DFT results

CdZn3Se3Te [Cm] by r²SCANh → cell volume per atom 25.6 A^3/atom
NiAlGa [Amm2], at the lattice parameters of NiZnGa by r²SCAN → lowest Γ-point phonon frequency excluding acoustic modes (imaginary reported as negative) 90.33 cm^-1